Calculated properties

According to DFT (LDA), rhombohedral Sb₂Se₂Te [R3̄m] has a volume of the unit cell (hexagonal axes, 15 atoms) of 409.5 Å³ and a volume per atom of 27.30 Å³. At the SevenNet-0 (machine-learned potential) level, VZn3 [P63/mmc] shows a unit-cell volume of 113.9 Å³, a number of formula units Z of 2 and a volume per atom of 14.24 Å³. According to r2SCAN+rVV10, tetragonal indium tin iodide (InSn₂I₅) [I4/mcm] has a cell volume of 1170 Å³ and a number of formula units Z of 4. At the DFT (LDA) level, tetragonal calcium scandium selenide (CaSc₂Se₄) [I422] shows a cell volume V (14 atoms) of 348.0 Å³.